Q: What does GGA-PBEsol give for SnPdAc (Imm2)?
A: The mean linear thermal expansion at 300 K in the full quasi-harmonic approximation by PBEsol is 16.7 10⁻⁶/K and the share of the other modes' expansion at 300 K that stiffening modes cancel, by PBEsol is 0.0 %.

Task: estimate the HSE result for CsBiO2 (C2/c).
Answer: formation energy -1.3 eV per atom